LiLuTe2 (No. 156) by r²SCAN+rVV10 => volume of the unit cell (Z = 1) 119.1 Å³, volume per atom 29.78 Å³
C4SiTa2W (No. 156) by PET-MAD-S 1.6 (machine-learned potential) => volume of the unit cell 102.4 Å³, number of atoms in the cell 8, volume per atom 12.80 Å³
CaSSn2SrTe3 (No. 6) by PBEsol => volume of the unit cell 249.0 Å³, number of formula units Z 1
Pd2Te (I4/mmm) by PBEsol => volume of the unit cell (6 atoms) 103.5 Å³, volume per atom 17.25 Å³
As4Ba3Li4 (No. 71) by r²SCAN+rVV10 => volume of the unit cell 527.6 Å³, number of formula units Z 2
CSc2 (No. 166) by PBEsol => volume of the unit cell (hexagonal axes, 9 atoms) 155.3 Å³
LaCo4B4 (P42/n) by r2SCAN => volume of the unit cell (18 atoms) 192.1 Å³, volume per atom 10.67 Å³
AgReO4 (I41/a) by WC => volume of the unit cell 325.1 Å³, number of atoms in the cell 24, volume per atom 13.54 Å³
A15 IrTi3 by LDA => volume of the unit cell (Z = 2) 118.7 Å³, volume per atom 14.84 Å³
BaCl6CsGa (No. 149) by PBEsol+D3(BJ) => volume of the unit cell (Z = 1) 302.0 Å³
Ca2Si3 (No. 12) by r²SCAN+rVV10 => volume of the unit cell 228.9 Å³, number of atoms in the cell 10
FeSi-type RuSi (No. 198) by PBEsol => volume of the unit cell 103.2 Å³, number of formula units Z 4
Cu2GeHgS2Te2 (No. 42) by r2SCAN => volume of the unit cell (32 atoms) 773.1 Å³, volume per atom 24.16 Å³
InPPd2Zr2 (No. 122) by mBEEF => volume of the unit cell (24 atoms) 469.2 Å³
C54 Si2Ti (No. 70) by r2SCAN => volume of the unit cell (Z = 8) 335.1 Å³
Al4P3Sb (Amm2) by GFN1-xTB (tight binding) => volume of the unit cell 353.3 Å³, number of atoms in the cell 16